Calculated properties

| Formula | Symmetry | System | Functional | RPA energy of CO bound to a single surface atom minus that at its lowest-energy other site [eV] |
|---|---|---|---|---|
| Ba2PdGeSi2 | Pmm2 | (111) surface | the study of adsorption in the RPA (on RPBE's orbitals and structures) | 0.04 |